Simulation summary

crystal & space group & system & method & result \\
\hline
Tl4ScPu3S8 & R-3m & - & r2SCAN+rVV10 & in-plane (ab) hole effective mass 23 m₀ \\
Na2ReO3 & P63/mcm & at 600 K & r²SCAN & third-order anharmonic force in classically sampled thermal configurations as a percent of the harmonic force 23; 4ph percentage of the scattering rate of heat-carrying modes 22; 100 × κ_C/(κ_P + κ_C) 20 \\